Calculated properties

Within PBE, W6CdSnSe6 (space group P-6) is found to have a volume of the unit cell (14 atoms) of 304.4 Å³. Within PBE, Zr2FeSe2S2 (space group Cm, #8) is found to have a volume of the unit cell of 300.3 Å³ and a number of atoms in the cell of 14. Zr(TeO3)2 (space group P21) was studied in r²SCAN, where its volume of the unit cell (Z = 2) equals 294.7 Å³ and its volume per atom equals 16.37 Å³. LiCaYF6 (lithium calcium yttrium fluoride) (space group P3, #143) was studied in PBEsol, where its volume of the unit cell (9 atoms) equals 101.7 Å³ and its volume per atom equals 11.30 Å³. Within r²SCAN, Sn5SiC2 (space group R3m, #160) is found to have a volume of the unit cell (hexagonal axes) of 546.2 Å³ and a number of formula units Z of 3. TiNb3Ni12 (space group Pmm2) was studied in r²SCAN, where its volume of the unit cell equals 190.4 Å³ and its number of atoms in the cell equals 16. the Zr-Pd-Cu compound Zr2PdCu (space group P4/mmm, #123) was studied in PET-OMAD-S (machine-learned potential), where its volume of the unit cell equals 69.44 Å³ and its number of atoms in the cell equals 4. Within HSE06, RbScSnO4 (rubidium scandium tin oxide) (space group Pm, #6) is found to have a volume of the unit cell of 116.8 Å³, a number of formula units Z of 1 and a volume per atom of 16.68 Å³.